First-principles data

## Ba2EuReO6 (space group Fm-3m)
r2SCAN meta-GGA results
reflectance (450 nm): 14 %
reflectance (550 nm): 10 %
reflectance (633 nm): 7 %
reflectance (650 nm): 7 %

## Ti5VZn2 (space group I4/mmm)
r2SCAN meta-GGA results
reflectance (450 nm): 50 %
reflectance (550 nm): 52 %
reflectance (633 nm): 53 %
reflectance (650 nm): 53 %